First-principles data

1. Fe2Mn2Ni (Cm): PBEsol cell volume V (Z = 2) 101.6 Å³
2. Mo2Ru4Si5Ta (I4/mmm): r²SCAN+SOC cell volume V (24 atoms) 322.1 Å³, volume per atom 13.42 Å³
3. AlGa2Ta (I4/mmm): HSE06 cell volume V (Z = 2) 124.4 Å³
4. Cu3GeNbO11Ta2 (C2221): r²SCAN+U cell volume V (72 atoms) 806.4 Å³
5. Cl4Li2Mg (Pmn21): PBEsol cell volume V (Z = 2) 332.9 Å³
6. CdI2-type magnesium diiodide: HSE06+D3 cell volume V 96.78 Å³, number of atoms in the cell 3
7. B2MgO6Sn (R-3c): r2SCAN cell volume V (hexagonal axes) 590.4 Å³, number of formula units Z 6
8. Bi3Cs4Na4SbTl4 (R3m): PET-MAD-S 1.6 (machine-learned potential) cell volume V (hexagonal axes) 1941 Å³, number of atoms in the cell 48
9. Br2CsK (R-3m): r2SCAN cell volume V (hexagonal axes) 505.3 Å³, number of formula units Z 3
10. A15 GaMo3: r2SCAN cell volume V (Z = 2) 120.6 Å³
11. HgTe2Zn (Cm): PBEsol cell volume V 495.7 Å³, number of atoms in the cell 16, volume per atom 30.98 Å³
12. C6F2Rb3 (P-3m1): r2SCAN cell volume V 368.5 Å³, number of formula units Z 2
13. Pt3Ru4 (I4/mmm): PET-MAD-S 1.6 (machine-learned potential) cell volume V (Z = 2) 199.5 Å³
14. CNRuTi (R3m): PBE cell volume V (hexagonal axes) 122.6 Å³, number of formula units Z 3
15. Au5CsGa8 (P4/mmm): r²SCAN+rVV10 cell volume V 599.5 Å³, number of atoms in the cell 28, volume per atom 21.41 Å³
16. Zr8O2N (P-3m1): r2SCAN cell volume V 204.2 Å³, number of atoms in the cell 11